DFT results

r2SCAN with spin–orbit coupling predicts that conduction-band electrons in CdO [P3m1, No. 156] (remark: The undoped crystal's own electrons and holes change the coefficient by 10 μV/K or more up to 10¹⁸ per cm³ at 300 K, up to 10¹⁸ at 600 K and up to 10¹⁹ at 900 K, and the second set's often at heavier doping and lower temperature too. Those values hang on the gap, and on giving electrons and holes the same relaxation time. r2SCAN usually makes a gap too narrow) has a Seebeck coefficient at 600 K (doping 1e+18 per cm³) of -116 μV/K and a Seebeck coefficient at 600 K (doping 1e+19 per cm³) of -104 μV/K. DFT (PBEsol) predicts that Ga4AlN2As3 [R3m] (at 5 GPa) has a volume of 16.8 Å³/atom.